Formula, Symmetry, Theory, Result
C5H6O3, "P21/c, monoclinic", r2SCAN+rVV10, unit cell volume 501.2 Å³; number of atoms in the cell 56; volume per atom 8.950 Å³
Re3B, Cmcm, PBE+D3, volume of the unit cell 196.3 Å³; number of atoms in the cell 16; volume per atom 12.27 Å³
Ca4GaSb, "P4/mmm, tetragonal", r²SCAN, volume of the conventional unit cell 201.9 Å³; number of atoms in the cell 6
Mg4CdTe5, R3m, r²SCAN, "unit cell volume (hexagonal axes, 30 atoms) 1021 Å³"
Ag2CdSnSe3S, "Pc, monoclinic", r2SCAN+rVV10, conventional cell volume (Z = 2) 426.6 Å³; volume per atom 26.66 Å³
ScHf5, "P-62m, hexagonal", HSE03, cell volume 137.6 Å³; number of atoms in the cell 6
NaLi2P, "Fm-3m, cubic", vdW-DF-cx, unit cell volume 250.8 Å³; number of formula units Z 4; volume per atom 15.68 Å³
TmPaO4, P4/mmm, r²SCAN, unit-cell volume 75.06 Å³; number of formula units Z 1